Computed values

Crystal, Symmetry, Case, Theory, Remark, Result
SrBiCr2O6, P1, -, r2SCAN+U, -, volume 11.6 Å³/atom
Mg0.625Zn0.375SiN2, Pna2_1, random-alloy phase, HSE06, -, calculated band gap with spin-orbit coupling 5.19 eV; calculated least direct gap 5.67 eV; calculated gap bowing 0.36 eV
MgRh4CuGa2, P4/mmm, -, r2SCAN, -, plasma frequency 5.12 eV; rms Fermi velocity 5.22 ×10⁵ m/s; resistivity times mean free path 10.6 ×10⁻¹⁶ Ω m²; lowest plasma frequency 4.66 eV; highest plasma frequency 5.33 eV; resistivity times mean free path along best axis 9.78 ×10⁻¹⁶ Ω m²
Pd2AgZn, P4/mmm, -, r2SCAN, -, volume 15.0 Å³/atom
C33H24N4, P1, -, r2SCAN+rVV10, -, energy above hull 195 meV/atom; cohesive energy 5.37 eV/atom; density 1.39 g/cm³
ScCuZn2, Cmcm, -, r2SCAN, -, interband ε2 (0.5 eV) 70; interband ε2 (0.75 eV) 52; interband ε2 (1 eV) 35; interband ε2 (1.25 eV) 23; interband ε2 (1.5 eV) 23; interband ε2 (2 eV) 22
W2N, P63/mmc, "(0001) surface, ending in half a plane of N over W", r2SCAN, -, work function 5.73 eV
CoRu, Pmma, dilute Al solute, r2SCAN, it replaces Ru; with a chemical potential of 0.0 eV for the replaced atom, heat of solution from its element -1.10 eV
SbPS4, P-1, "S on Sb's site, site 2i at 0.14 0.98 0.34", r2SCAN+rVV10 with HSE06 band edges, -, zero phonon line (electron capture at charge 0) 1.92 eV; relaxation energy (electron capture at charge 0) 0.72 eV; mean phonon energy (electron capture at charge 0) 34 meV; lower bound on the Huang Rhys factor (electron capture at charge 0) 21.1; classical barrier to nonradiative capture (electron capture at charge 0) 0.50 eV; emission peak if radiative (electron capture at charge 0) 1.20 eV
Mn2Pd3Al, P2/m, -, r2SCAN, -, bulk modulus 146 GPa
ZrMoN2, R-3, -, TM, -, density of states within about 0.4 eV of the Fermi level 0.318 states/eV per atom
Mo6SnSi, P4/mmm, -, PBEsol, without LO-TO splitting, highest zone-center phonon 304 cm-1
VRh4Zn2Ge, P4/mmm, -, r2SCAN, -, volume 13.4 Å³/atom
MgV2Rh3, P4/mmm, -, r2SCAN, -, magnetic moment 0.00 μB/atom
body-centered cubic Na(100)/anti-ThCr2Si2-type Gd2BiO2(001) interface, -, -, r2SCAN+rVV10, -, work of separation 1.43 J/m²; shortest distance across 3.21 Å; contact potential -2.46 eV
Y2Zn3Ge, Pmm2, -, r2SCAN, -, "electrons per atom (filled shells, Ge 4p) 3.6; band centre from the Fermi level (filled shells, Ge 4p) -2.66 eV"
La5Ru3Ge2, I213, -, r2SCAN, -, volume 24.2 Å³/atom
defect stannite CdIn2Te4, -, -, r2SCAN + spin-orbit coupling, -, valence split off energy 0.79 eV; valence spin splitting 0.00 meV; valence spin splitting coefficient α 0.12 eV Å; conduction spin splitting 0.00 meV; conduction spin splitting coefficient α 0.22 eV Å
ZrTiAl4, F-43m, -, r2SCAN, -, states at the Fermi level 0.20 per eV per atom
Sr3CaS4, Pm-3m, -, MACE-MPA-0 (machine-learned potential), -, formation energy -2.14 eV/atom
Ba3ZnO4, Pnma, -, r2SCAN, -, formation energy -2.45 eV/atom
Rh3Si4, Pnma, -, r2SCAN, -, reflectance (450 nm) 46 %; reflectance (550 nm) 45 %; reflectance (633 nm) 47 %; reflectance (650 nm) 47 %
Pt(001)/GaN(0001) interface with P on the N site, -, 1.42×10¹⁴ per cm², r2SCAN, a lone dopant may differ; an idealized interface; this method failed its lab check on Si and Ge, segregation energy (from the interior of GaN) -1.76 eV
alpha-UO3, P-3m1, "(10-10)-oriented surface, 16.3 Å film", N12-SX, "doubtful: the step to a band edge, which was taken from another method's bands, may not hold here", surface electron affinity 4.74 eV
La4BiS7, P-4m2, at 2 GPa, r2SCAN, -, calculated band gap 0.00 eV
Rh2Sb/AlGaN2(0001) metal-semiconductor junction, -, -, r2SCAN, -, interface energy 1.77 J/m²
P-4m2 InGaAs2(100) [zincblende (110)] on Fd-3m MgRh2O4(110), -, -, r2SCAN+rVV10 with HSE06 band edges, -, valence offset (film less substrate) 1.36 eV; conduction offset (film less substrate) -1.20 eV
CoPSe, Pca2_1, -, r2SCAN, -, gap slope with pressure 4.8 meV/GPa; calculated gap slope with log volume -0.67 eV; calculated least direct gap slope with log volume -0.33 eV; hydrostatic bulk modulus 142 GPa
U4Os7Si6, I4/mmm, -, r2SCAN, the magnetic order is undecided, magnetic moment 0.47 μB/atom
Mg3Zn4S5Se2, R3m, +1.2% shear strain between [0001] and [11-20], HSE06, -, mean distance to the nearest neighbour 2.399 Å; shortest distance from Mg to its first shell of neighbours 2.428 Å; longest distance from Mg to its first shell of neighbours 2.569 Å
NiAsF, P21, -, r2SCAN, -, elastic constant (C11) 152 GPa; elastic constant (C12) 80.4 GPa; elastic constant (C13) 64.2 GPa; elastic constant (C22) 122 GPa; elastic constant (C23) 78.7 GPa; elastic constant (C33) 150 GPa
FeNiSb4, P2/m, -, r2SCAN, -, elastic constant (C44) 48.0 GPa; elastic constant (C55) 96.9 GPa; elastic constant (C66) 83.1 GPa; elastic constant (C15) -1.4 GPa; elastic constant (C25) 5.9 GPa; elastic constant (C35) -0.2 GPa